Compound & Space group & System & Functional & Result & measured \\
\hline
VAl & Cmmm & - & DFT-r2SCAN & density ρ 4.45 g/cm^3; energy of cohesion 4.44 eV per atom; density of states at the Fermi level 0.37 per eV per atom & - \\
BaF8Yb2 & C2/m, no. 12 & - & DFT-PBE & density ρ 6.76 g/cm^3; formation energy with respect to competing phases -17 meV atom⁻¹; energy of cohesion 5.04 eV per atom & density 6.99 g/cm³ (single crystal) \\
Ag2GaInTe4 & I-4, no. 82 & - & DFT-PBEsol & density ρ 6.021 g/cm^3; mean nearest-neighbour distance 2.688 angstrom; a-axis length 6.346 angstrom; lattice parameter c 12.47 angstrom; average bond length from In to its 4 closest atoms 2.807 angstrom; average bond length from Ga to its 4 closest atoms 2.642 angstrom & - \\
Ba2PtRb & P3m1, no. 156 & - & r²SCAN+rVV10 & density ρ 4.22 g/cm^3; energy of cohesion 3.32 eV per atom; density of states at the Fermi level 0.59 per eV per atom & - \\
CdGa4As4S & R3m & - & DFT-r2SCAN & density ρ 5.17 g/cm^3; formation energy with respect to competing phases 7 meV atom⁻¹; energy of cohesion 3.20 eV per atom & - \\
BCo3O5 & P2/m, no. 10 & - & r²SCAN+U & density ρ 5.26 g/cm^3; formation energy with respect to competing phases 44 meV atom⁻¹; density of states at the Fermi level 0.26 per eV per atom & - \\
Ag3MnV2O8 & C2/m & - & r²SCAN+U & density ρ 5.63 g/cm^3; formation energy with respect to competing phases 8 meV atom⁻¹ & - \\
Ba2IrN2Pt & P42/mmc, no. 131 & - & DFT-r2SCAN & density ρ 9.13 g/cm^3; formation energy with respect to competing phases -39 meV atom⁻¹; energy of cohesion 5.16 eV per atom; density of states at the Fermi level 0.25 per eV per atom & - \\
GaInN2Ti6 & Fm-3m, no. 225 & - & DFT-r2SCAN & density ρ 5.85 g/cm^3; formation energy with respect to competing phases 50 meV atom⁻¹; energy of cohesion 5.30 eV per atom; density of states at the Fermi level 0.90 per eV per atom & - \\
Sr2MnFeO5 & Ima2 & - & r²SCAN+U & density ρ 5.04 g/cm^3; formation energy with respect to competing phases -1 meV atom⁻¹ & - \\
Cs2SbBrCl4 & Cm & - & r²SCAN+rVV10 & density ρ 3.60 g/cm^3; formation energy with respect to competing phases 20 meV atom⁻¹; energy of cohesion 3.07 eV per atom & - \\
Bi2Cl9Cs3 & P-3m1, no. 164 & - & r²SCAN+rVV10 & density ρ 4.08 g/cm^3; formation energy with respect to competing phases -10 meV atom⁻¹; energy of cohesion 3.17 eV per atom & Bi2Cl9Cs3 (Pnma): density 3.848 g/cm³ (298 K) \\
ScGaS3 & P-3m1 & - & r²SCAN+D4 & density ρ 3.22 g/cm^3; formation energy with respect to competing phases 38 meV atom⁻¹ & - \\
C2F2O6Pb3 & C2/m, no. 12 & - & r²SCAN+rVV10 & density ρ 7.28 g/cm^3; formation energy with respect to competing phases 28 meV atom⁻¹; energy of cohesion 5.11 eV per atom & - \\
AlTcTh & Imma, no. 74 & - & r²SCAN+rVV10 & density ρ 10.03 g/cm^3; formation energy with respect to competing phases 46 meV atom⁻¹; energy of cohesion 5.96 eV per atom; density of states at the Fermi level 0.80 per eV per atom & - \\
Ni3P4Ru3Sc & Amm2, no. 38 & - & DFT-PBEsol & density ρ 7.75 g/cm^3; density of states at the Fermi level 0.43 per eV per atom & - \\
BiIPb2 & I41/amd, no. 141 & spin-restricted & r²SCAN+rVV10 & density ρ 8.42 g/cm^3; energy of cohesion 2.74 eV per atom; density of states at the Fermi level 0.061 per eV per atom & - \\
MnO & P42/mnm, no. 136 & - & r²SCAN+U & density ρ 4.23 g/cm^3; formation energy with respect to competing phases 36 meV atom⁻¹ & MnO (manganosite, Fm-3m): density 5.4 g/cm³ \\
F5ORe & P-1, no. 2 & - & r²SCAN+rVV10 & density ρ 5.32 g/cm^3; formation energy with respect to competing phases -47 meV atom⁻¹; energy of cohesion 4.45 eV per atom & - \\
Sr2FeTiO6 & P4/mmm & - & r²SCAN+U & density ρ 5.32 g/cm^3; formation energy with respect to competing phases 8 meV atom⁻¹ & - \\
Cl2Sr2Te & P-3m1, no. 164 & - & r²SCAN+rVV10 & density ρ 3.93 g/cm^3; formation energy with respect to competing phases 16 meV atom⁻¹; energy of cohesion 4.36 eV per atom & - \\
Mn2O4Ti & Fddd, no. 70 & - & r²SCAN+U & density ρ 4.25 g/cm^3; formation energy with respect to competing phases 129 meV atom⁻¹ & Mn2O4Ti (β, cubic spinel, Fd-3m): density 4.49 g/cm³ (X-ray density) \\
NbVO5 & Cmcm & - & r²SCAN+rVV10 & density ρ 4.45 g/cm^3; formation energy with respect to competing phases 138 meV atom⁻¹; energy of cohesion 6.31 eV per atom & - \\
HfOs2Si & Fm-3m, no. 225 & - & DFT-r2SCAN & density ρ 16.43 g/cm^3; formation energy with respect to competing phases 161 meV atom⁻¹; energy of cohesion 7.34 eV per atom & - \\
MgPt2Sr2 & Immm, no. 71 & - & DFT-r2SCAN & density ρ 7.94 g/cm^3; formation energy with respect to competing phases 9 meV atom⁻¹; energy of cohesion 4.16 eV per atom; density of states at the Fermi level 0.44 per eV per atom & - \\
IRb & I4/m, no. 87 & - & rev-vdW-DF2 & density ρ 2.85 g/cm^3; formation energy with respect to competing phases 110 meV atom⁻¹ & IRb (phase not stated): density 3.625 g/cm³ (single crystal, 120 K) \\
Fe3Ir2 & R-3m, no. 166 & - & DFT-r2SCAN & density ρ 13.94 g/cm^3; energy of cohesion 5.74 eV per atom; density of states at the Fermi level 0.645 per eV per atom & - \\
CaO4 & P4/mmm, no. 123 & - & DFT-r2SCAN & density ρ 2.61 g/cm^3; formation energy with respect to competing phases 106 meV atom⁻¹ & - \\
Sr2(CO3)(SeO3) & Pm & - & DFT-PBEsol & density ρ 4.30 g/cm^3 & - \\
As4HgLi4Mg3 & P-43m, no. 215 & - & DFT-PBEsol & density ρ 4.23 g/cm^3 & - \\
LiCuIn2S4 & I-4 & - & DFT-r2SCAN & density ρ 4.05 g/cm^3; formation energy with respect to competing phases 3 meV atom⁻¹ & - \\
ScRh3B & Pmm2 & - & DFT-r2SCAN & density ρ 8.79 g/cm^3; formation energy with respect to competing phases 47 meV atom⁻¹; energy of cohesion 6.06 eV per atom; density of states at the Fermi level 0.62 per eV per atom & - \\